Simulation summary

- Ag3PSe4 (#121): r2SCAN+rVV10 calculated density 5.64 g cm⁻³
- InSbS (C2/m): AMSET without the carriers' screening of phonons (r2SCAN's bands fitted to HSE06's, with spin-orbit coupling) hole mobility at 600 K (AMSET) 19 cm2/V·s, Seebeck coefficient calculated with AMSET at 600 K and a hole concentration of 10¹⁹ cm⁻³ 371 uV/K, AMSET hole mobility along the second-best axis at 600 K 9 cm2/V·s, hole POP scattering rate at 600 K (undoped crystal) 111.9 per ps, relative contribution of polar optical phonons to hole scattering in the pure crystal at 600 K 79 %, electrical conductivity σ computed with AMSET for 10¹⁹ cm⁻³ hole doping at 600 K 25 S/cm
- Ca4YO(BO3)3 (Cm), holes: HSE06 + spin-orbit coupling maximum S²σ/τ at 300 K 8.6 ×10¹⁰ W/(m K² s), maximum S²σ/τ at 600 K 10 ×10¹⁰ W/(m K² s), maximum S²σ/τ at 900 K 9.8 ×10¹⁰ W/(m K² s)
- MgP2 (P21/c): r2SCAN meta-GGA ⟨q_Bader⟩(Mg) 1.61 e, ⟨q_Bader⟩(P) -0.81 e